Simulation summary

According to DFT (r2SCAN), KPt₂S₃ in R-3m, No. 166 has an energy above hull (E_hull) of 0.0 meV per atom, a cohesive energy of 4.32 eV atom⁻¹, a crystallographic density Dx of 6.27 g/cc and a formation energy per atom including spin-orbit coupling of -0.797 eV atom⁻¹. As measured, KPt2S3 (phase not stated) has a density of 6.44 g/cm³ (288 K).
According to r²SCAN+U+rVV10, CsSrTiI₆ in P1, No. 1 has an energy above hull (E_hull) of 61 meV per atom, a crystallographic density Dx of 4.56 g/cc and a formation energy per atom including spin-orbit coupling of -1.410 eV atom⁻¹.
At the DFT (r2SCAN) level, Mg2Pt3O8 in C2/m shows an energy above hull (E_hull) of 35 meV per atom, a cohesive energy of 4.66 eV atom⁻¹, a crystallographic density Dx of 8.37 g/cc and a formation energy per atom including spin-orbit coupling of -1.356 eV atom⁻¹.
At the DFT (r2SCAN) level, BaZrSiO₅ in C2/c, No. 15 shows an energy above hull (E_hull) of 45 meV per atom, a cohesive energy of 6.71 eV atom⁻¹ and a crystallographic density Dx of 4.86 g/cc.